Within r²SCAN, Ca2PdRhZn (Imm2, #44) is found to have an average volume per atom of 20.6 Å^3/atom. Experimentally, MgTe (F-43m) has a band gap of 3.4 eV (zincblende, direct, low temperature). Within DD-r2SCANH with spin-orbit coupling, MgTe (F-43m) is found to have a computed energy gap of 3.80 eV.